First-principles data

formula; space group; functional; result
Al1 Br4 Ga1; I41/a; r2SCAN+D4; "unit-cell volume 744.0 Å³; number of formula units Z 4; volume per atom 31.00 Å³"
Hf2Zr6SiCN4; C2; DFT (PBEsol); unit-cell volume (Z = 2) 414.1 Å³
Li2SrGeS3Se; Cm; DFT (PBEsol); "unit-cell volume 340.7 Å³; number of atoms in the cell 16; volume per atom 21.29 Å³"
NiHf3Se6; P63cm; r2SCAN+rVV10; unit-cell volume (20 atoms) 446.8 Å³
Ru2 Si1 Ti1; P4/mmm; DFT (PBEsol); "unit-cell volume 52.30 Å³; number of formula units Z 1"
Al8 Ba15 Bi8 O48 Sr1; R3m; r2SCAN meta-GGA; "unit-cell volume (hexagonal axes) 3319 Å³; number of atoms in the cell 240"
P1 S10 Ti2; P21212; r2SCAN+rVV10; "unit-cell volume 1243 Å³; number of formula units Z 4"
Bi2 Pb1 Y1; P4/mmm; DFT (PBEsol); unit-cell volume (Z = 1) 114.7 Å³
Pt1 Rh2; P-3m1; MACE-MPA-0 (machine-learned potential); "unit-cell volume 43.89 Å³; number of atoms in the cell 3"
Al2 Ca1 O6 Ti1; P4/mmm; DFT (PBEsol); unit-cell volume (Z = 1) 95.30 Å³
Br1 Cl2 Ga1; Fddd; r2SCAN+rVV10; unit-cell volume (64 atoms) 1533 Å³
Co1 Li4 O4; Cmcm; r2SCAN meta-GGA; unit-cell volume (36 atoms) 346.0 Å³
Sr2Lu2Cu2Se3S3; Cm; PET-MAD-S 1.6 (machine-learned potential); "unit-cell volume 537.2 Å³; number of formula units Z 2"
Sc2HfO; Cmmm; r2SCAN+rVV10; "unit-cell volume 136.7 Å³; number of formula units Z 2; volume per atom 17.09 Å³"
Au1 B4 Hf1; P6/mmm; DFT (PBEsol); "unit-cell volume (Z = 1) 60.79 Å³; volume per atom 10.13 Å³"
Co3 Mo3 Si2 Sn2; Pm; DFT (PBEsol); "unit-cell volume 150.0 Å³; number of formula units Z 1"
Hf2 N1 Te1; Pmm2; MS2; unit-cell volume (Z = 1) 69.03 Å³
Ga2AsBi; I-42d; r2SCAN meta-GGA; "unit-cell volume (16 atoms) 431.4 Å³; volume per atom 26.96 Å³"
RuNi; P2/m; PET-OMat-S (machine-learned potential); unit-cell volume (6 atoms) 74.25 Å³
Co1 In2 Sr1; Cmcm; HSE06 hybrid DFT; "unit-cell volume 374.2 Å³; number of atoms in the cell 16"
La3SnAs; Pnma; r2SCAN+rVV10; "unit-cell volume (20 atoms) 639.2 Å³; volume per atom 31.96 Å³"
Ba1 Sr1 Zn1; P4/mmm; DFT-LDA; "unit-cell volume 214.9 Å³; number of formula units Z 2"
Te4Sb3AsSe2; Cm; PET-OMat-S+D3(BJ) (machine-learned potential); "unit-cell volume (Z = 2) 576.1 Å³; volume per atom 28.80 Å³"
TiGeSi; Cmmm; r2SCAN meta-GGA; unit-cell volume (12 atoms) 181.1 Å³